Calculated properties

With r2SCAN with HSE06 band edges, we obtain for an oxygen substitutional on phosphorus in CuPt-ordered GaAs0.5P0.5 in No. 160 (remark: further charges may be stable) a zero phonon line (hole capture at charge 0) of 0.97 eV, a relaxation energy (hole capture at charge 0) of 0.44 eV, a mean phonon energy (hole capture at charge 0) of 25 meV, a lower bound on the Huang Rhys factor (hole capture at charge 0) of 17.6, a classical barrier to nonradiative capture (hole capture at charge 0) of 0.16 eV and an emission peak if radiative (hole capture at charge 0) of 0.53 eV.
Calculations on the Sc-Ti-Ni compound Sc5TiNi6 in No. 71 with DFT (r2SCAN) yield an interband ε2 (0.5 eV) of 34, an interband ε2 (0.75 eV) of 21, an interband ε2 (1 eV) of 20, an interband ε2 (1.25 eV) of 12, an interband ε2 (1.5 eV) of 9.6 and an interband ε2 (2 eV) of 8.8.
Calculations on AlSiSe in No. 166 with hybrid DFT (HSE06) yield a calculated layer band gap of 2.14 eV.
Calculations on In2Se3 (indium(III) selenide) in No. 164 with r2SCAN+SOC (remark: The undoped crystal's own electrons and holes change the coefficient by 10 μV/K or more up to 10¹⁸ per cm³ at 300 K, up to 10²⁰ at 600 K and up to 10²⁰ at 900 K, and the second set's often at heavier doping and lower temperature too. Those values, of which some even have their sign reversed, hang on the gap, and on giving electrons and holes the same relaxation time. r2SCAN usually makes a gap too narrow. HSE06 gives these bands a gap of 0.60 eV) yield a undoped conductivity over relaxation time (a, 300 K) of 0.026 ×10¹⁸ per Ω m s, a undoped conductivity over relaxation time (a, 600 K) of 1.1 ×10¹⁸ per Ω m s, a undoped conductivity over relaxation time (a, 900 K) of 4.9 ×10¹⁸ per Ω m s, a undoped conductivity over relaxation time (c, 300 K) of 0.030 ×10¹⁸ per Ω m s, a undoped conductivity over relaxation time (c, 600 K) of 1.2 ×10¹⁸ per Ω m s and a undoped conductivity over relaxation time (c, 900 K) of 4.9 ×10¹⁸ per Ω m s.
Calculations on a barium substitutional on potassium in Rb2K2OI2 in No. 139 with hybrid DFT (HSE06) (remark: further charges may be stable) yield a transition level above valence band (+1/0) of 2.30 eV and a transition level below conduction band (+1/0) of 0.14 eV.
With DFT (r2SCAN), we obtain for the Sc-Ru-Cu compound Sc2Ru3Cu in No. 166 a colour CIELAB (L*) of 85, a colour CIELAB (a*) of 2, a colour CIELAB (b*) of 2 and a colour CIELAB (C*) of 3.
Calculations on the barium yttrium selenide BaY2Se3 in No. 164 with DFT (r2SCAN) yield a lowest optical phonon at the zone centre (negative if imaginary) of 80.95 cm⁻¹.
With r2SCAN+rVV10 shifted to the HSE06 gap, we obtain for C2H8Cl3CuN (dimethylammonium trichlorocuprate) in No. 2 an onset of direct absorption at 1 per μm of 3.03 eV, a calculated onset above band gap of 0.24 eV, an onset of direct absorption at 10 per μm of 3.47 eV, a direct absorption at 589 nm of 0.00 per μm and an efficiency of an ideal solar cell 0.5 μm thick by direct absorption of 3.6 %.
With hybrid DFT (HSE06), we obtain for the lanthanum molybdenum oxide La3MoO6 in No. 148 (remark: not the ground state) a volume of 16.3 Å³ per atom.
Calculations on Rb2RhBr2Cl4 in I4/mmm with r2SCAN+rVV10 yield a permittivity at 633 nm (ε1) of 4.5 and a permittivity at 633 nm (ε2) of 0.17.
With DFT (r2SCAN), we obtain for the (110) surface of Heusler Co2MnGa in Fm-3m (4.0 Å film) (remark: doubtful) a work function of 4.54 eV.
Calculations on Ba3Bi2 in P-3m1 with r2SCAN+rVV10 yield an energy above hull of 21 meV/atom, a cohesive energy of 3.51 eV/atom, a density of 6.00 g/cm³ and a formation energy with spin-orbit coupling of -1.141 eV/atom.